With PBE, we obtain for NaLi3C2O6 [C2/m] a unit-cell volume of 276.9 Å³ and a number of formula units Z of 2.